Calculated properties

| Formula | Space group | Case | Theory | Remark | Result |
|---|---|---|---|---|---|
| HgHCl | P1, No. 1 | - | SG4 | - | mean clamped-ion dielectric constant 4.007; static refractive index n(0) averaged over directions 2.002 |
| RbKNa<sub>4</sub>H<sub>6</sub> | C2/m, No. 12 | - | r2SCAN+D4 | - | mean clamped-ion dielectric constant 2.748; static refractive index n(0) averaged over directions 1.658 |
| AlVO<sub>4</sub> (aluminum orthovanadate) | F-43m, No. 216 | - | EV93 | - | mean clamped-ion dielectric constant 2.517; static refractive index n(0) averaged over directions 1.587; refractive index difference n<sub>e</sub> − n<sub>o</sub> 0.000 |
| Ca<sub>2</sub>MgSe<sub>3</sub> | Cc, No. 9 | - | GGA-PBEsol | - | mean clamped-ion dielectric constant 4.260; static refractive index n(0) averaged over directions 2.064 |
| Ti<sub>2</sub>Pt<sub>2</sub>InSb | I-42d, No. 122 | - | GGA-PBEsol | doubtful | mean clamped-ion dielectric constant 21.02; lattice thermal conductivity at 300 K, averaged over x, y and z 13.68 W/(m·K); κ<sub>L</sub> perpendicular to c at 300 K 13.95 W/(m·K); c-axis lattice thermal conductivity at 300 K 13.15 W/(m·K); mean phonon thermal conductivity κ<sub>ph</sub> at 300 K, excluding phonon-isotope scattering 13.83 W/(m·K); static refractive index n(0) averaged over directions 4.584 |
| K<sub>2</sub>TiWN<sub>4</sub> | I-4, No. 82 | - | GGA-PBEsol | - | mean clamped-ion dielectric constant 6.532; static refractive index n(0) averaged over directions 2.556 |
| CaNa<sub>2</sub>SiSTe<sub>3</sub> | Cm, No. 8 | - | GGA-PBEsol | doubtful | mean clamped-ion dielectric constant 6.843; static refractive index n(0) averaged over directions 2.616 |
| KNaTa2O6 | Amm2 | at 2.5 GPa | GGA-PBEsol | - | mean clamped-ion dielectric constant 5.384; static refractive index n(0) averaged over directions 2.320 |
| BeCu2Cl4 | I-42m | - | DFT-LDA | - | mean clamped-ion dielectric constant 3.805; static refractive index n(0) averaged over directions 1.951; refractive index difference n<sub>e</sub> − n<sub>o</sub> -0.019 |
| CuVO3 | Cm | - | AK13 | doubtful | mean clamped-ion dielectric constant 7.543; static refractive index n(0) averaged over directions 2.746 |
| B3Al4P3As4 | R3m | - | GGA-PBEsol | doubtful | mean clamped-ion dielectric constant 10.43; lattice thermal conductivity at 300 K, averaged over x, y and z 24.40 W/(m·K); κ<sub>L</sub> perpendicular to c at 300 K 30.66 W/(m·K); c-axis lattice thermal conductivity at 300 K 11.88 W/(m·K); mean phonon thermal conductivity κ<sub>ph</sub> at 300 K, excluding phonon-isotope scattering 24.57 W/(m·K); static refractive index n(0) averaged over directions 3.230 |
| Na<sub>2</sub>MgHgF<sub>6</sub> | R3, No. 146 | - | DFT-LDA | - | mean clamped-ion dielectric constant 2.359; static refractive index n(0) averaged over directions 1.536; refractive index difference n<sub>e</sub> − n<sub>o</sub> -0.005; minimum optical phonon frequency ω<sub>min</sub> at the Γ point (imaginary modes negative) 108.9 cm⁻¹ |
| Ca<sub>2</sub>C<sub>4</sub>N<sub>4</sub>Se<sub>3</sub>S | P1, No. 1 | - | GGA-PBEsol | - | mean clamped-ion dielectric constant 4.189; static refractive index n(0) averaged over directions 2.047 |
| Ba3La4O9 | R3 | - | r²SCAN | - | mean clamped-ion dielectric constant 3.965; static refractive index n(0) averaged over directions 1.991; refractive index difference n<sub>e</sub> − n<sub>o</sub> -0.014 |
| RbNaBe<sub>2</sub>P<sub>2</sub> | P4mm, No. 99 | - | r²SCAN | doubtful | mean clamped-ion dielectric constant 6.662; static refractive index n(0) averaged over directions 2.581 |
| LuO<sub>2</sub> | C2/m, No. 12 | - | GGA-PBEsol | - | mean clamped-ion dielectric constant 4.338; static refractive index n(0) averaged over directions 2.083 |
| PdF<sub>4</sub> (palladium(IV) fluoride) | Fdd2, No. 43 | +2.4% biaxial strain parallel to (001), zero out-of-plane strain | r2SCAN+D3(BJ)-ATM | doubtful | mean clamped-ion dielectric constant 4.026; static refractive index n(0) averaged over directions 2.006 |
| Ba<sub>4</sub>As<sub>2</sub>HBr | R-3m, No. 166 | +3% biaxial strain parallel to (0001), zero out-of-plane strain | GGA-PBEsol | doubtful | mean clamped-ion dielectric constant 6.816; static refractive index n(0) averaged over directions 2.611 |
| BiSbS<sub>2</sub>O<sub>6</sub>F<sub>2</sub> | Pm, No. 6 | - | r²SCAN | - | mean clamped-ion dielectric constant 3.278; static refractive index n(0) averaged over directions 1.811 |
| Ga2SSe2 | I41md | - | N12 | - | mean clamped-ion dielectric constant 5.375; static refractive index n(0) averaged over directions 2.318; refractive index difference n<sub>e</sub> − n<sub>o</sub> -0.056 |
| Cs<sub>3</sub>Bi<sub>3</sub>SeS<sub>5</sub> | Cm, No. 8 | - | r²SCAN | - | mean clamped-ion dielectric constant 7.122; static refractive index n(0) averaged over directions 2.669 |
| BaSrSb<sub>2</sub>O<sub>4</sub>Cl<sub>2</sub> | Amm2, No. 38 | - | DFT-LDA | - | mean clamped-ion dielectric constant 4.103; static refractive index n(0) averaged over directions 2.026 |
| Lu<sub>2</sub>Nb<sub>2</sub>S<sub>3</sub>O<sub>5</sub> | P1, No. 1 | - | GGA-PBEsol | - | mean clamped-ion dielectric constant 7.803; static refractive index n(0) averaged over directions 2.793 |
| Na<sub>2</sub>CaGeCl<sub>6</sub> | R3, No. 146 | biaxial ε<sub>∥</sub> = -2.25%, (0001) plane | DFT-LDA | - | mean clamped-ion dielectric constant 3.386; static refractive index n(0) averaged over directions 1.840; refractive index difference n<sub>e</sub> − n<sub>o</sub> 0.024 |
| Cd3Al3SbAs2Se3 | Cm | - | GGA-PBEsol | doubtful | mean clamped-ion dielectric constant 9.109; static refractive index n(0) averaged over directions 3.018 |
| ZnCdP<sub>4</sub> | Pc, No. 7 | [010], [001] shear strain component = +4.5% | r2SCAN+D4 | - | mean clamped-ion dielectric constant 8.998; static refractive index n(0) averaged over directions 3.000 |
| Sr<sub>2</sub>Ta<sub>2</sub>O<sub>7</sub> (strontium pyrotantalate) | Cmcm, No. 63 | - | GGA-PBEsol | - | mean clamped-ion dielectric constant 4.517; static refractive index n(0) averaged over directions 2.125 |
| B<sub>6</sub>AsP<sub>3</sub>Sb<sub>2</sub> | P1, No. 1 | - | r²SCAN | doubtful | mean clamped-ion dielectric constant 9.868; static refractive index n(0) averaged over directions 3.141 |
| SiGe<sub>3</sub>N<sub>4</sub>O<sub>2</sub> | P1, No. 1 | - | r²SCAN | - | mean clamped-ion dielectric constant 3.816; static refractive index n(0) averaged over directions 1.954 |
| LuAgSe<sub>2</sub> | P-42<sub>1</sub>m, No. 113 | - | GGA-PBEsol | doubtful | mean clamped-ion dielectric constant 9.843; static refractive index n(0) averaged over directions 3.137 |
| AlBiO<sub>4</sub> | P3<sub>1</sub>21, No. 152 | - | r2SCAN+D4 | - | mean clamped-ion dielectric constant 3.872; static refractive index n(0) averaged over directions 1.968 |
| BaSrI<sub>4</sub> | R-3m, No. 166 | - | r²SCAN | - | mean clamped-ion dielectric constant 3.574; static refractive index n(0) averaged over directions 1.890; refractive index difference n<sub>e</sub> − n<sub>o</sub> 0.000 |